First-principles data

compound	symmetry	case	functional	remark	result
monoclinic InGa<sub>3</sub>N<sub>4</sub>	No. 8	-	r2SCAN shifted to the HSE06 gap	-	n(589 nm) at 16° from c 2.48; refractive index along the b axis at 589 nm 2.50; real part of the refractive index at 589 nm with the electric field 44° off the a axis 2.52
NiAs-type niobium monosulfide	-	-	DFT (LDA)	-	density of states within about 0.2 eV of the Fermi energy 0.641 states/eV per atom; average Fermi velocity 5.497 10⁵ m/s
tetragonal TiMo<sub>2</sub>Al<sub>2</sub>	No. 127	-2.4% biaxial strain in the (110) plane	DFT-PBEsol	-	volume 14.8 A^3/atom
monoclinic hafnium dioxide	No. 14	Sn<sub>Hf</sub>-Y<sub>Hf</sub> complex	DFT-HSE06	-	total magnetic moment in charge state +1 2 Bohr magnetons; total magnetic moment in charge state 0 1 Bohr magnetons; total magnetic moment in charge state -1 0 Bohr magnetons; total magnetic moment in charge state -3 0 Bohr magnetons
MgScRh	I4mm	-	r2SCAN+rVV10	-	unscreened plasma energy averaged over polarisation directions 1.655 eV; ħω_p,ab 1.418 eV; direction-averaged ρλ 68.96 10⁻¹⁶ Ω m²; basal-plane ρλ 93.08 10⁻¹⁶ Ω m²
Ag2Al2SeS3	C2	Mg on Al's site, in the growth that favours it most	r2SCAN with HSE06 band edges	-	formation energy in the 0 charge state with the Fermi level at the valence band maximum 1.58 eV; formation energy in the -1 charge state with the Fermi level at the valence band maximum 1.85 eV
orthorhombic K<sub>2</sub>VCl<sub>6</sub>	No. 58	-	DFT-HSE06	-	computed energy band gap 2.33 eV
monoclinic MgZnHgO<sub>3</sub>	No. 10	+2% uniaxial strain along [001], other dimensions held	DFT-r2SCAN	-	frequency of the lowest Γ-point optical mode (negative values denote imaginary frequencies) 66.44 cm⁻¹; mean electronic dielectric constant ε<sub>∞</sub> 5.599; orientationally averaged refractive index in the long-wavelength limit 2.366
orthorhombic W<sub>6</sub>O<sub>15</sub>N	No. 51	-	DFT-r2SCAN	the magnetic order is undecided	magnetic moment per atom 0.03 μB per atom
rhombohedral GeVTe<sub>3</sub>	No. 148	-	r2SCAN+rVV10	-	normalized first moment of the occupied Te 5s projected density of states about E<sub>F</sub> -11.02 eV; 5p orbital population per Te atom (occupied states) 4.3; normalized first moment of the occupied Te 5p projected density of states about E<sub>F</sub> -2.60 eV
trigonal Cr<sub>2</sub>BiTe<sub>6</sub>	No. 162	spins alternating (11-20) planes	DFT-r2SCAN	doubtful: it includes the strain energy of another functional's geometry	energy relative to the FM-initialized state 65.72 meV per Cr atom
monoclinic C<sub>5</sub>H<sub>11</sub>CuNO<sub>7</sub>S	No. 4	-	r2SCAN+rVV10	-	modulus of rigidity 7.5 GPa; modulus of elasticity in tension 20.3 GPa; Poisson's ratio ν 0.35; theoretical density 2.09 g/cc; modulus of hydrostatic compression 22.2 GPa; A^U 2.4
tetragonal Y<sub>2</sub>Pd<sub>12</sub>BiSb	No. 139	-	rSCAN	doubtful: it includes the strain energy of another functional's geometry	heat of formation -0.59 eV per atom
tetragonal MnRh<sub>4</sub>Al<sub>5</sub>	No. 123	-	DFT-r2SCAN	-	ε<sub>2</sub>^inter(0.5 eV) 44; ε<sub>2</sub>^inter(0.75 eV) 43; ε<sub>2</sub>^inter(1 eV) 31; ε<sub>2</sub>^inter(1.25 eV) 25; ε<sub>2</sub>^inter(1.5 eV) 21; ε<sub>2</sub>^inter(2 eV) 15
monoclinic SOI<sub>2</sub>	No. 14	at 1 GPa	r2SCAN-L	-	computed direct gap E<sub>g</sub>,dir 1.220 eV
rhombohedral Sr<sub>2</sub>AgO<sub>2</sub>F	No. 166	-	DFT-r2SCAN	-	4d orbital population per Ag atom (occupied states) 9.7; DOS-weighted average of E − E<sub>VBM</sub> over occupied Ag 4d states -2.41 eV; 2p orbital population per O atom (occupied states) 5.3; DOS-weighted average of E − E<sub>VBM</sub> over occupied O 2p states -1.40 eV; 2p orbital population per F atom (occupied states) 5.8; DOS-weighted average of E − E<sub>VBM</sub> over occupied F 2p states -4.36 eV